Computed values

Co3Fe5 in Im-3m, #229 | DFT-r2SCAN | mean on-site interatomic force constant (IFC) for Fe 199 N/m | mean on-site interatomic force constant (IFC) for Co 196 N/m